Calculated properties

crystal  symmetry  functional  result
orthorhombic MnFeP  Pnma  DFT (r2SCAN)  zz component of the P electric-field-gradient tensor in its principal axis system 2.67 ×10²¹ V/m²; ηQ(P) 0.64
rhombohedral intermetallic IrRu  R-3m  DFT-PBEsol  electron-phonon resistivity at 300 K 6 uOhm cm
monoclinic lanthanum copper telluride (La2CuTe4)  P21/m  r2SCAN+rVV10  ωp 3.10 eV; Fermi-surface rms average of vF 10.3 ×10⁵ m/s; ρλ 56.1 ×10⁻¹⁶ Ω m²; smallest principal plasma frequency 0.66 eV; maximum plasma frequency 5.27 eV; product of bulk resistivity and mean free path (ρ0λ) along the optimal axis 20.4 ×10⁻¹⁶ Ω m²
PtAlNbO6  P21212  DFT (r2SCAN)  theoretical density 7.24 g/cm^3; ΔE vs. competing phases 38 meV atom⁻¹; cohesive energy 5.87 eV/atom